Calculated properties

Task: estimate the DFT-r2SCAN result for the (010) surface of Na3AlP2 (Ibam) (ending in Na over P).
Answer: γ_surf 0.4 J/m^2

Q: What does DFT-r2SCAN give for CaRh6SiSb3 (P-6m2)?
A: The elastic stiffness constant C11 is 262 GPa, the elastic stiffness constant C12 is 123 GPa, the elastic stiffness constant C13 is 130 GPa, the elastic stiffness constant C33 is 240 GPa and the elastic stiffness constant C44 is 83.4 GPa.

Task: estimate the r2SCAN with HSE06 band edges result for a vacancy on the Bi sublattice (V_Bi) in half-Heusler ScNiBi.
Answer: unpaired-electron count n_unp at a net charge of 0 1

Q: What does DFT-r2SCAN give for TiAuZnGa (Pmmm, orthorhombic)?
A: The incompressibility is 132 GPa.